ZnS₂O₇ in No. 4 was studied in a fit to the RPA's screening (on r²SCAN's bands), where its range-separation parameter μ equals 1.39 Å⁻¹.
tetragonal BiOCl in No. 129 was studied in a fit to the RPA's screening (on r²SCAN's bands), where its range-separation parameter μ equals 1.32 Å⁻¹.
Within a fit to the RPA's screening (on r²SCAN's bands), the K-Mg-Bi compound KMgBi in No. 129 is found to have a range-separation parameter μ of 1.06 Å⁻¹.
Within a fit to the RPA's screening (on r²SCAN's bands), Rb2SbBrCl4 in P1 is found to have a range-separation parameter μ of 1.22 Å⁻¹.
Within a fit to the RPA's screening (on r²SCAN's bands), TlInCl₂ (thallium indium chloride) in No. 11 is found to have a range-separation parameter μ of 1.18 Å⁻¹.
Within a fit to the RPA's screening (on r²SCAN's bands), monazite-type CaSO₄ is found to have a range-separation parameter μ of 1.48 Å⁻¹.
Ca3SbCl3 in Pm-3m was studied in a fit to the RPA's screening (on r²SCAN's bands), where its range-separation parameter μ equals 1.18 Å⁻¹.
Within a fit to the RPA's screening (on r²SCAN's bands), HgAlS₂ (mercury aluminum sulfide) in No. 12 is found to have a range-separation parameter μ of 1.22 Å⁻¹.
Within a fit to the RPA's screening (on r²SCAN's bands), Cs₂LiAlP₂ (cesium lithium aluminum phosphide) in No. 72 is found to have a range-separation parameter μ of 1.17 Å⁻¹.
Within a fit to the RPA's screening (on r²SCAN's bands), RbYMgF₆ (rubidium yttrium magnesium fluoride) in No. 216 is found to have a range-separation parameter μ of 1.42 Å⁻¹.
Cs₂Al[B(OH)₄](OH)₄ in No. 81 was studied in a fit to the RPA's screening (on r²SCAN's bands), where its range-separation parameter μ equals 1.33 Å⁻¹.
Zn₂(BO₃)(OH) in No. 4 was studied in a fit to the RPA's screening (on r²SCAN's bands), where its range-separation parameter μ equals 1.38 Å⁻¹.
Within a fit to the RPA's screening (on r²SCAN's bands), Sr₂ZnSi₂O₇ in No. 113 is found to have a range-separation parameter μ of 1.40 Å⁻¹.
rutile TiO₂ in No. 136 was studied in a fit to the RPA's screening (on r²SCAN's bands), where its range-separation parameter μ equals 1.44 Å⁻¹.